First-principles data

Na$_{2}$TlSbCl$_{6}$ [R3, #146] | r2SCAN + SOC | valence-band spin splitting Δ$_{v}$ 0.00 meV | k-linear spin-splitting coefficient of the valence band 0.07 eV Å | conduction band spin-splitting energy 150 meV | k-linear conduction-band spin-splitting coefficient 0.54 eV Å
BiPdSbO$_{6}$ [P$\bar{3}$1c, #163] | r2SCAN + SOC | valence-band spin splitting Δ$_{v}$ 0.00 meV | k-linear spin-splitting coefficient of the valence band 0.00 eV Å | conduction band spin-splitting energy 0.00 meV | k-linear conduction-band spin-splitting coefficient 0.00 eV Å
K$_{3}$CdZn$_{2}$F$_{9}$ [P$\bar{3}$m1, #164] | r2SCAN + SOC | valence-band spin splitting Δ$_{v}$ 0.00 meV | k-linear spin-splitting coefficient of the valence band 0.00 eV Å | conduction band spin-splitting energy 0.00 meV | k-linear conduction-band spin-splitting coefficient 0.00 eV Å
Cs$_{2}$HfBr$_{4}$F$_{2}$ [I4/mmm, #139] | r2SCAN + SOC | valence-band spin splitting Δ$_{v}$ 0.00 meV | k-linear spin-splitting coefficient of the valence band 0.00 eV Å | conduction band spin-splitting energy 0.00 meV | k-linear conduction-band spin-splitting coefficient 0.00 eV Å
TlRh(CO$_{3}$)$_{2}$ [R$\bar{3}$, #148] | r2SCAN + SOC | valence-band spin splitting Δ$_{v}$ 0.00 meV | k-linear spin-splitting coefficient of the valence band 0.00 eV Å | conduction band spin-splitting energy 0.00 meV | k-linear conduction-band spin-splitting coefficient 0.00 eV Å
C$_{2}$H$_{3}$CuN$_{4}$S [P2$_{1}$/c, #14] | r2SCAN + SOC | valence-band spin splitting Δ$_{v}$ 0.00 meV | k-linear spin-splitting coefficient of the valence band 0.00 eV Å | conduction band spin-splitting energy 0.00 meV | k-linear conduction-band spin-splitting coefficient 0.00 eV Å
NaTl$_{3}$Be$_{2}$F$_{8}$ [P$\bar{3}$m1, #164] | r2SCAN + SOC | valence-band spin splitting Δ$_{v}$ 0.00 meV | k-linear spin-splitting coefficient of the valence band 0.00 eV Å | conduction band spin-splitting energy 0.00 meV | k-linear conduction-band spin-splitting coefficient 0.00 eV Å
C8H6FNO [P21] | r2SCAN + SOC | valence-band spin splitting Δ$_{v}$ 0.00 meV | conduction band spin-splitting energy 0.00 meV
NaAgMoO$_{4}$ [Pnma, #62] | r2SCAN + SOC | valence-band spin splitting Δ$_{v}$ 0.00 meV | k-linear spin-splitting coefficient of the valence band 0.00 eV Å | conduction band spin-splitting energy 0.00 meV | k-linear conduction-band spin-splitting coefficient 0.00 eV Å
SrGe$_{7}$P$_{12}$ [R$\bar{3}$, #148] | r2SCAN + SOC | valence-band spin splitting Δ$_{v}$ 0.00 meV | k-linear spin-splitting coefficient of the valence band 0.00 eV Å | conduction band spin-splitting energy 0.00 meV | k-linear conduction-band spin-splitting coefficient 0.00 eV Å
YSc$_{2}$IO$_{8}$ [Cmmm, #65] | r2SCAN + SOC | valence-band spin splitting Δ$_{v}$ 0.00 meV | k-linear spin-splitting coefficient of the valence band 0.00 eV Å | conduction band spin-splitting energy 0.00 meV | k-linear conduction-band spin-splitting coefficient 0.00 eV Å
Ba3Pb2Cl10 [R-3m] | r2SCAN + SOC | valence-band spin splitting Δ$_{v}$ 0.00 meV | k-linear spin-splitting coefficient of the valence band 0.00 eV Å | conduction band spin-splitting energy 0.00 meV | k-linear conduction-band spin-splitting coefficient 0.00 eV Å
Ca$_{4}$BiSbI$_{2}$ [P2/m, #10] | r2SCAN + SOC | valence-band spin splitting Δ$_{v}$ 0.00 meV | k-linear spin-splitting coefficient of the valence band 0.00 eV Å | conduction band spin-splitting energy 0.00 meV | k-linear conduction-band spin-splitting coefficient 0.00 eV Å
CsTlHgBr$_{6}$ [P312, #149] | r2SCAN + SOC | valence-band spin splitting Δ$_{v}$ 34 meV | conduction band spin-splitting energy 0.00 meV
K$_{2}$Ag$_{4}$S$_{3}$ [C2/m, #12] | r2SCAN + SOC | valence-band spin splitting Δ$_{v}$ 0.00 meV | k-linear spin-splitting coefficient of the valence band 0.00 eV Å | conduction band spin-splitting energy 0.00 meV | k-linear conduction-band spin-splitting coefficient 0.00 eV Å
Sr$_{2}$LuSbO$_{6}$ [R$\bar{3}$, #148] | r2SCAN + SOC | valence-band spin splitting Δ$_{v}$ 0.00 meV | k-linear spin-splitting coefficient of the valence band 0.00 eV Å | conduction band spin-splitting energy 0.00 meV | k-linear conduction-band spin-splitting coefficient 0.00 eV Å
C14H16N2S2 [P21/c] | r2SCAN + SOC | valence-band spin splitting Δ$_{v}$ 0.00 meV | k-linear spin-splitting coefficient of the valence band 0.00 eV Å | conduction band spin-splitting energy 0.00 meV | k-linear conduction-band spin-splitting coefficient 0.00 eV Å
Na$_{3}$Ag$_{3}$Sb$_{2}$ [R$\bar{3}$m, #166] | r2SCAN + SOC | valence-band spin splitting Δ$_{v}$ 0.00 meV | k-linear spin-splitting coefficient of the valence band 0.00 eV Å | conduction band spin-splitting energy 0.00 meV | k-linear conduction-band spin-splitting coefficient 0.00 eV Å
C$_{18}$H$_{13}$N$_{3}$ [P$\bar{1}$, #2] | r2SCAN + SOC | valence-band spin splitting Δ$_{v}$ 0.00 meV | k-linear spin-splitting coefficient of the valence band 0.00 eV Å | conduction band spin-splitting energy 0.00 meV | k-linear conduction-band spin-splitting coefficient 0.00 eV Å
AgScP2Se6 [P-31c] | r2SCAN + SOC | valence-band spin splitting Δ$_{v}$ 0.00 meV | k-linear spin-splitting coefficient of the valence band 0.00 eV Å | conduction band spin-splitting energy 0.00 meV | k-linear conduction-band spin-splitting coefficient 0.00 eV Å
K$_{2}$GeOS$_{2}$ [C2/m, #12] | r2SCAN + SOC | valence-band spin splitting Δ$_{v}$ 0.00 meV | k-linear spin-splitting coefficient of the valence band 0.00 eV Å | conduction band spin-splitting energy 0.00 meV | k-linear conduction-band spin-splitting coefficient 0.00 eV Å
C$_{6}$H$_{6}$N$_{4}$O$_{3}$Pb [P2$_{1}$/c, #14] | r2SCAN + SOC | valence-band spin splitting Δ$_{v}$ 0.00 meV | k-linear spin-splitting coefficient of the valence band 0.00 eV Å | conduction band spin-splitting energy 0.00 meV | k-linear conduction-band spin-splitting coefficient 0.00 eV Å
TlGaO2 [Ima2] | r2SCAN + SOC | valence-band spin splitting Δ$_{v}$ 7 meV | conduction band spin-splitting energy 120 meV
NaSn$_{2}$SbCl$_{8}$ [P2/m, #10] | r2SCAN + SOC | valence-band spin splitting Δ$_{v}$ 0.00 meV | k-linear spin-splitting coefficient of the valence band 0.00 eV Å | conduction band spin-splitting energy 0.00 meV | k-linear conduction-band spin-splitting coefficient 0.00 eV Å
YAlSe$_{3}$ [Pm, #6] | r2SCAN + SOC | valence-band spin splitting Δ$_{v}$ 0.00 meV | k-linear spin-splitting coefficient of the valence band 0.20 eV Å | conduction band spin-splitting energy 0.00 meV
TaCoGe [F$\bar{4}$3m, #216] | r2SCAN + SOC | valence-band spin splitting Δ$_{v}$ 5 meV | k-linear spin-splitting coefficient of the valence band 0.13 eV Å | conduction band spin-splitting energy 0.00 meV
YInTeO$_{6}$ [P$\bar{3}$1c, #163] | r2SCAN + SOC | valence-band spin splitting Δ$_{v}$ 0.00 meV | k-linear spin-splitting coefficient of the valence band 0.00 eV Å | conduction band spin-splitting energy 0.00 meV | k-linear conduction-band spin-splitting coefficient 0.00 eV Å
C$_{12}$H$_{13}$N$_{2}$O$_{8}$V [P$\bar{1}$, #2] | r2SCAN + SOC | valence-band spin splitting Δ$_{v}$ 0.00 meV | k-linear spin-splitting coefficient of the valence band 0.00 eV Å | conduction band spin-splitting energy 0.00 meV | k-linear conduction-band spin-splitting coefficient 0.00 eV Å
ZnGeSe2 [P3m1] | r2SCAN + SOC | valence-band spin splitting Δ$_{v}$ 110 meV | conduction band spin-splitting energy 0.00 meV | k-linear conduction-band spin-splitting coefficient 0.13 eV Å
C$_{8}$H$_{6}$N$_{6}$NiZn [C2/c, #15] | r2SCAN + SOC | valence-band spin splitting Δ$_{v}$ 0.00 meV | k-linear spin-splitting coefficient of the valence band 0.00 eV Å | conduction band spin-splitting energy 0.00 meV | k-linear conduction-band spin-splitting coefficient 0.00 eV Å
Sr$_{2}$(OH)$_{2}$BrCl [P3m1, #156] | r2SCAN + SOC | valence-band spin splitting Δ$_{v}$ 0.00 meV | conduction band spin-splitting energy 0.00 meV
Na4USe5 [I4/m, tetragonal] | r2SCAN + SOC | valence-band spin splitting Δ$_{v}$ 0.00 meV | k-linear spin-splitting coefficient of the valence band 0.00 eV Å | conduction band spin-splitting energy 0.00 meV | k-linear conduction-band spin-splitting coefficient 0.00 eV Å